Simulation summary

* ScMg2Au3 (P4/mmm): r2SCAN average QTAIM charge of Sc 1.66 e, average QTAIM charge of Mg 1.61 e, average QTAIM charge of Au -1.63 e
* LaLuO3(100) on a CuInSe2(110) substrate: r2SCAN+rVV10 with HSE06 band edges VBM of the film relative to the substrate -2.18 eV, CBM of the film relative to the substrate 3.63 eV
* natrolite (Na2Al2Si3O10·2H2O): r2SCAN highest polar LO phonon frequency 3703 cm-1
* tetragonal MgCdZn2O4 (#121): HSE06 computed E_g 2.5 eV
* cubic ZnIr2Se4 (#227), electrons in the conduction band: r2SCAN + SOC (remark: The undoped crystal's own electrons and holes change the coefficient by 10 μV/K or more up to 10¹⁹ per cm³ at 900 K, and the second set's often at heavier doping and lower temperature too. Those values hang on the gap, and on giving electrons and holes the same relaxation time. r2SCAN usually makes a gap too narrow. HSE06 gives these bands a gap of 1.59 eV) maximum S²σ/τ at 300 K 15 ×10¹⁰ W/(m K² s), maximum S²σ/τ at 600 K 51 ×10¹⁰ W/(m K² s), maximum S²σ/τ at 900 K 90 ×10¹⁰ W/(m K² s)
* orthorhombic Ag2MnSbSe4 (#31), neutral Se monovacancy (V(Se)) (site 1 of 3), 32-atom host supercell: r2SCAN mean radial displacement of the defect's first coordination shell (positive outward) 0.648 Å, largest displacement of a host atom 1.581 Å
* Hf(AsO4)F (C2/m), at 600 K: r2SCAN phononic part of the thermal conductivity for heat flow along the crystallographic a axis 2.7 W/m·K, κ_lat (b axis) 2.4 W/m·K, phonon thermal conductivity parallel to c 2.4 W/m·K
* monoclinic GaSiAsTe2 (#9): HSE06 computed E_g^dir 1.28 eV, computed energy gap including spin-orbit interaction 0.95 eV, calculated density 5.03 g cm⁻³, formation energy ΔE_cp relative to the most competing phases 92 meV/atom
* rhombohedral ordered Mg0.5Zn0.5Se (#160): r2SCAN+rVV10 formation energy relative to the convex hull 32 meV/atom, cohesive energy 3.34 eV per atom, calculated density 4.25 g cm⁻³
* tetragonal ordered Cs1.5K0.5Se (#115): PBEsol incompressibility 14 GPa
* tetragonal Pd15Sn4Bi (#123): r2SCAN electronic DOS at the Fermi energy 0.18 per eV per atom
* orthorhombic CsMgSbTe3 (#36): r2SCAN+rVV10 m_e* (DOS) 1.3 mₑ, effective DOS N_c (T = 300 K) 3.8e+19 cm^-3, gap to the next-higher conduction band 0.58 eV, effective mass of a hole (m*_h) 0.47 mₑ, DOS effective mass m*_DOS (holes) 0.73 mₑ, hole effective density of states (Nv) at 300 K 1.6e+19 cm^-3
* double perovskite tricalcium tellurate, substitutional H on the O site (H(O)) (site 2 of 3), 1 out of 24: r2SCAN total spin moment m_s of the cell 1 Bohr magnetons, largest on-site spin moment 0.141 Bohr magnetons
* SrMg2V2O8 (I41cd), at 600 K: r2SCAN κ_L along a in a single 100 nm grain 1.3 W/m·K, single-grain lattice thermal conductivity κ_l (b axis, 100 nm grain) 1.3 W/m·K, lattice thermal conductivity κ_L of an individual 100 nm crystallite along the c axis 1.7 W/m·K
* monoclinic Na2PdPb (#12): r2SCAN electronic DOS at the Fermi energy 0.42 per eV per atom
* rhombohedral Be7Al2SiB2O15 (#160), temperature: 300, grain: 20: Boltzmann equation in PET-MAD, on a structure that the potential relaxed and DFT didn't relative coherence contribution to the lattice thermal conductivity at 300 K (BTE, machine-learned potential) 5.15 %, proportion of heat-carrying phonon scattering due to 4-phonon interactions at 300 K (Peierls-Boltzmann equation, machine-learning force field) 2.4 %, phonon mean free path at which the normalized cumulative κ_L reaches 0.5 (BTE with an MLFF, T = 300 K) 40.2 nm, lattice thermal conductivity along the a axis at 300 K from the Boltzmann transport equation with a machine learning interatomic potential 20.11 W/m·K, MLIP-BTE κ_l ∥ b at 300 K 20.11 W/m·K, κ_L,c(300 K) from MLIP + phonon BTE 7.09 W/m·K
* monoclinic Ca5P8 (#12), P monovacancy (V(P)), 4i site, fractional coordinates 0.45, 0, 0.34, growth regime where this defect forms most readily: r2SCAN with HSE06 band edges ΔH_f (E_F = E_VBM + E_g/2) 1.01 eV
* Ba2SnOF6 (Cc): r2SCAN elastic stiffness constant C11 92.0 GPa, elastic stiffness constant C12 42.6 GPa, elastic stiffness constant C13 39.9 GPa, elastic stiffness constant C22 89.1 GPa, elastic stiffness constant C23 50.0 GPa, elastic stiffness constant C33 118 GPa
* monoclinic hafnium dioxide (#14), defect pair of substitutional C on the O site and substitutional In on the Hf site (C(O)–In(Hf)): HSE06 (remark: the host may rearrange around C_O–In_Hf(+5)) metastable transition level ε(5+/4+) measured from the VBM 2.95 eV, metastable transition level ε(5+/4+) measured down from the CBM 2.74 eV
* cinnabar-type mercuric selenide: HSEsol computed E_g 1.4 eV; vs experiment: HgSe (F-43m): band gap = 0.0 eV (zero-gap material)
* InNiF6 (R-3), no spin: LDA (remark: doubtful: it includes the strain energy of another functional's geometry) ΔE relative to the ferromagnetic (FM) start 162.2 meV per Ni atom
* orthorhombic Zr5Mn4Ga (#47): r2SCAN electronic DOS at the Fermi energy 0.71 per eV per atom
* Cs5Bi2At (I4/mcm): r2SCAN+rVV10 formation energy relative to the convex hull 23 meV/atom, calculated density 5.10 g cm⁻³, formation energy with SOC -0.776 eV per atom
* tetragonal La2Rh3PdSn4 (#115): r2SCAN bare Drude plasma energy 3.99 eV, minimum unscreened plasma energy over polarizations 2.50 eV, lowest bulk plasmon energy 13.19 eV, localised surface plasmon Q factor (−ε_1/ε_2) for 633 nm light 0.06, fraction of incident sunlight absorbed by an opaque specimen 42 %, daylight transmittance of a 10 nm film 37 %
* Mo contact on Ge(111): r2SCAN specific interfacial energy 1.20 J/m^2
* SiS2(110) on a Si(100) substrate: r2SCAN+rVV10 with HSE06 band edges VBM of the film relative to the substrate -2.31 eV, CBM of the film relative to the substrate 0.452 eV
* sulvanite-type copper tantalum sulfide, holes: HSE06 + SOC 300 K Seebeck coefficient when doped to 1e+18 carriers per cubic centimeter 576 μV K⁻¹, 300 K Seebeck coefficient when doped to 1e+19 carriers per cubic centimeter 381 μV K⁻¹, 300 K Seebeck coefficient when doped to 1e+20 carriers per cubic centimeter 206 μV K⁻¹, 300 K Seebeck coefficient when doped to 1e+21 carriers per cubic centimeter 74 μV K⁻¹
* rhombohedral LaScSe2 (#166), (11-20)-oriented surface, 11.9-Å-thick slab: HSE12s computed E_g 0.0 eV
* monoclinic NbW2Mo8 (#12): PET-OMat-S (machine-learned potential) Voigt–Reuss–Hill shear modulus 113.0 GPa, isotropic Young's modulus in the Voigt–Reuss–Hill (VRH) scheme 294.6 GPa, Poisson's ratio (Voigt–Reuss–Hill average) 0.304, v_L (polycrystal) 5.892 km s⁻¹, polycrystalline transverse sound velocity 3.128 km s⁻¹, Debye temperature Θ_D from the average sound velocity 412.5 K
* hexagonal Er5Tl3 (#193): r2SCAN (remark: 4f levels left out) computed E_g 0.0 eV
* Ta2Se9 (P-1): r2SCAN+rVV10 elastic stiffness constant C24 8.4 GPa, elastic stiffness constant C25 5.4 GPa, elastic stiffness constant C26 7.1 GPa, elastic stiffness constant C34 11.0 GPa, elastic stiffness constant C35 10.0 GPa, elastic stiffness constant C36 6.3 GPa
* trigonal CaInVF6 (#149): r2SCAN+U shifted to the HSE06 gap static index of refraction (electronic only) 1.57, ion-clamped dielectric constant 2.46, n(589 nm) 1.59, long-wavelength Δn 0.022, birefringence at a wavelength of 589 nm 0.025, reciprocal dispersive power 32